## SrSe3 (strontium selenide) (P4_2/ncm)
r2SCAN+rVV10 results
density: 5.12 g/cm³
cohesive energy: 3.62 eV/atom

## Sr3Fe4O9 (strontium iron oxide) (Pm)
PBEsol results
density: 4.73 g/cm³
energy above competing phases: 148 meV/atom

## Ag3Cr2TiSe6 (silver chromium titanium selenide) (C2/m)
r²SCAN results
density: 5.73 g/cm³

## Ge0.07As0.15Se0.78 glass
r2SCAN+rVV10 results
remark: a learned potential made the glass
density: 4.24 g/cm³

## InGaSb2 (indium gallium antimonide) (P-4m2), 3 + 3 superlattice
r²SCAN results
density: 5.565 g/cm³
mean distance to the nearest neighbour: 2.737 Å
lattice constant a: 4.490 Å
lattice constant c: 19.01 Å
mean distance from In to its 4 nearest neighbours: 2.810 Å
mean distance from Ga to its 4 nearest neighbours: 2.688 Å

## SiSe2 (P2_1/c)
r2SCAN+rVV10 results
density: 3.87 g/cm³
cohesive energy: 3.91 eV/atom
lab value: SiSe2 (Ibam): density = 3.65 g/cm³; SiSe2 (phase not stated): cohesive energy = 3.61 eV per atom (heats of formation)

## ZnNi4O5 (zinc nickel oxide) (C2/m)
r²SCAN results
density: 6.89 g/cm³
energy above competing phases: 29 meV/atom
cohesive energy: 4.66 eV/atom

## NaSnAs (sodium tin arsenide) (P6_3mc)
r²SCAN results
density: 4.39 g/cm³
energy above competing phases: -26 meV/atom
cohesive energy: 2.81 eV/atom

## intermetallic Mn2Ir (C2/m)
PBEsol results
density: 14.37 g/cm³
lattice constant b: 2.597 Å
β of the conventional cell: 104.6 °
mean distance from the Mn site to its 13 nearest neighbours: 2.603 Å

## intermetallic Au2Cu (I4/mcm)
PBEsol results
density: 16.45 g/cm³
mean distance to the nearest neighbour: 2.553 Å
lattice constant a: 6.205 Å
lattice constant c: 4.799 Å
mean distance from the Cu site to its 8 nearest neighbours: 2.572 Å

## Ge0.35Te0.27Se0.38 glass
r2SCAN+rVV10 results
remark: a learned potential made the glass
density: 4.72 g/cm³

## BiTa7O19 (bismuth tantalum oxide) (P6_322)
r²SCAN results
remark: elastically unstable
density: 8.72 g/cm³

## TmAgGeTe3 (P3m1)
r2SCAN+rVV10 results
density: 7.29 g/cm³
energy above competing phases: 63 meV/atom

## enargite (Cu3AsS4)
r²SCAN results
density: 4.52 g/cm³
energy above competing phases: 24 meV/atom
cohesive energy: 3.58 eV/atom
lab value: density = 4.4 g/cm³ (enargite, specific gravity)

## Mg3Ta2N4 (magnesium tantalum nitride) (P2_1/m)
r²SCAN results
density: 7.84 g/cm³
energy above competing phases: 49 meV/atom
cohesive energy: 5.63 eV/atom
states at Fermi level: 0.13 per eV per atom

## LiMnCu6 (Fm-3m)
r²SCAN results
density: 7.66 g/cm³
energy above competing phases: 32 meV/atom
cohesive energy: 3.53 eV/atom
states at Fermi level: 0.35 per eV per atom

## Sc2CS (R-3m)
r2SCAN+rVV10 results
density: 3.67 g/cm³
energy above competing phases: -64 meV/atom
cohesive energy: 6.39 eV/atom

## Pt2CrSe6 (platinum chromium selenide) (C2/m)
r2SCAN+rVV10 results
density: 7.79 g/cm³

## intermetallic ZrTaMn3Ni (R3m)
r²SCAN results
density: 9.09 g/cm³
energy above competing phases: 61 meV/atom
cohesive energy: 4.82 eV/atom
states at Fermi level: 0.52 per eV per atom

## Zr3Ru4Sb (zirconium ruthenium antimonide) (R-3m)
r²SCAN results
density: 9.71 g/cm³

## intermetallic Lu2Cu2Ga3 (Cmmm)
r²SCAN results
density: 9.39 g/cm³
energy above competing phases: 123 meV/atom
cohesive energy: 3.99 eV/atom
states at Fermi level: 0.32 per eV per atom

## NiTi7N8 (nickel titanium nitride) (Fm-3m)
r²SCAN results
density: 5.56 g/cm³
energy above competing phases: 76 meV/atom
cohesive energy: 6.40 eV/atom
states at Fermi level: 0.48 per eV per atom

## BiSb (bismuth antimonide) (R3m)
rev-vdW-DF2 results
density: 8.17 g/cm³
states at Fermi level: 0.04 per eV per atom
lab value: BiSb (R-3m): density = 8.392 g/cm³ (284.15 K, specific gravity of Bi-Sb alloy)

## intermetallic MgZr5Al3 (P6_3/mcm)
r²SCAN results
density: 5.12 g/cm³
energy above competing phases: 16 meV/atom
cohesive energy: 4.94 eV/atom
states at Fermi level: 0.76 per eV per atom

## LaTeSO6 (C2/m)
r2SCAN+rVV10 results
density: 4.87 g/cm³
energy above competing phases: 93 meV/atom
cohesive energy: 5.07 eV/atom

## intermetallic La2Fe2Co15 (R-3m)
r²SCAN results
density: 8.37 g/cm³
energy above competing phases: 54 meV/atom
cohesive energy: 4.65 eV/atom
states at Fermi level: 0.73 per eV per atom

## La5GaTi4O17 (Pnnm)
r²SCAN results
density: 6.05 g/cm³
energy above competing phases: 12 meV/atom
cohesive energy: 6.82 eV/atom

## intermetallic Ni3Au4 (I4/mmm), spins alternating (100) planes
PBEsol results
density: 16.17 g/cm³
mean distance to the nearest neighbour: 2.548 Å

## SiZrBOxNy glass (Si:Zr:B = 74:21:5, O:N = 81:19)
r2SCAN+rVV10 results
remark: a learned potential made the glass
density: 3.040 g/cm³
Young's modulus: 98.778 GPa
mean coordination of the cations: 4.285
mean bond length: 1.768 Å
formation energy: -2.637 eV/atom

## Ge0.05Si0.07Te0.61Se0.27 glass
r2SCAN+rVV10 results
remark: a learned potential made the glass
density: 5.027 g/cm³
Young's modulus: 16.504 GPa
mean coordination: 2.367
mean bond length: 2.614 Å
formation energy: -0.018 eV/atom

## Ge0.26As0.15Se0.59 glass
r2SCAN+rVV10 results
remark: a learned potential made the glass
density: 4.29 g/cm³

## intermetallic Pt3Au6ZnHg2 (Cmm2)
r²SCAN results
density: 17.96 g/cm³
mean distance to the nearest neighbour: 2.774 Å
lattice constant a: 4.098 Å
lattice constant b: 12.39 Å
lattice constant c: 8.136 Å
mean distance from Zn to its 12 nearest neighbours: 2.893 Å